Simulation summary

[r2SCAN meta-GGA] Ga3CuEu in I4mm, recoil-free γ-ray resonance absorption by europium-151: isomer shift against EuF3 (Eu) = -8.8 mm/s, quadrupole coupling (Eu) = 8.84 mm/s, field gradient Vzz (Eu) = 7.03 ×10²¹ V/m², field gradient's asymmetry (Eu) = 0.08